Computed values

RPA@r2SCAN run on AuB2 in P6/mmm finished: formation energy = 0.68 eV per atom
rev-vdW-DF2 run on PAt3 in R-3 finished: formation energy = -0.16 eV per atom
PBEsol run on MgZn5Se2Te4 in P3m1 finished: formation energy = -0.52 eV per atom
r2SCAN run on Zr4IrZn3 intermetallic in Pmmm finished: formation energy = -0.46 eV per atom
r2SCAN run on TaMnNi4 intermetallic in F-43m finished: formation energy = -0.26 eV per atom
r2SCAN run on MgTi2MnRh2Al2 in P-4m2 finished: formation energy = -0.63 eV per atom
r2SCAN+U run on Ba2EuPuO6 in P21/c finished: formation energy = -3.22 eV per atom
r2SCAN run on NbZn2Al intermetallic in P4/mmm finished: formation energy = -0.33 eV per atom
HSE06 run on HfZrTa2Si2 (hafnium zirconium tantalum silicide) in I4mm finished: formation energy = -0.78 eV per atom
LDA run on TaAgZn2 intermetallic in P4mm finished: formation energy = 0.02 eV per atom
WC run on BaLaTi2S5 in P4/mmm (remark: doubtful: it includes the strain energy of another functional's geometry) finished: formation energy = -1.92 eV per atom
r2SCAN run on Pd13Cu2 intermetallic in P-1 finished: formation energy = -0.02 eV per atom
r2SCAN run on KNp(AsO4)2 in C2/m finished: formation energy = -1.99 eV per atom
LAK run on Ge3Pb4C5 in P3m1 (remark: doubtful: it includes the strain energy of another functional's geometry) finished: formation energy = 1.06 eV per atom
r2SCAN run on La5Ti4O15 in P-3c1 finished: formation energy = -3.60 eV per atom
r2SCAN run on Nd4Cd3 intermetallic in R-3 finished: formation energy = -0.29 eV per atom
r2SCAN+U run on CuCoO2 delafossite finished: formation energy = -1.05 eV per atom
r2SCAN run on Ba3CaNb2O9 in P-3m1 finished: formation energy = -3.25 eV per atom
r2SCAN run on Zr5CoSn3 in P63/mcm finished: formation energy = -0.57 eV per atom
vdW-DF-cx run on Au5Zn4Si (gold zinc silicide) in P4/mmm (remark: doubtful: it includes the strain energy of another functional's geometry) finished: formation energy = -0.14 eV per atom
r2SCAN+rVV10 run on KC3O5N4H in P-1 finished: formation energy = -0.32 eV per atom
r2SCAN run on Au8In2Sb in P-1 finished: formation energy = -0.06 eV per atom
r2SCAN run on CuPSe in Pmn2_1 finished: formation energy = -0.03 eV per atom
PBEsol run on BaCdBiF (barium cadmium bismuth fluoride) in P4/nmm finished: formation energy = -1.75 eV per atom